Calculated properties

triclinic Mg7TcBe8Si16P32 [No. 1] by r²SCAN → magnetic moment per formula unit 0.00 μB
RbW2O6 [Fd-3m] by r²SCAN → magnetic moment per formula unit 1.00 μB
wurtzite manganese monoxide by r²SCAN+U → magnetic moment per formula unit 0.00 μB
ScGaAl2O6 [R3] by r²SCAN → magnetic moment per formula unit 0.00 μB
hexagonal Na3VCl6 [No. 193] by r²SCAN+rVV10 (remark: the magnetic order is undecided) → magnetic moment per formula unit 0.00 μB
orthorhombic Ca2MgTe3 [No. 36] by r²SCAN+rVV10 → magnetic moment per formula unit 0.00 μB
rhombohedral bismuth trisulfide (Bi2S3) [No. 166] by r²SCAN+rVV10 → magnetic moment per formula unit 0.00 μB
FeSiO3 [Pbca] by BLYP (remark: in its own antiferromagnetic order) → magnetic moment per formula unit 0.00 μB
monoclinic lanthanum dititanate (La2Ti2O7) [No. 4] by r²SCAN+U → magnetic moment per formula unit 0.00 μB
fluorite-type strontium dichloride by r²SCAN → magnetic moment per formula unit 0.00 μB
Na3BiO4 [C2/m] by r²SCAN → magnetic moment per formula unit 0.00 μB
monoclinic NiGa2Cl8 [No. 15] by r²SCAN+U+rVV10 → magnetic moment per formula unit 0.00 μB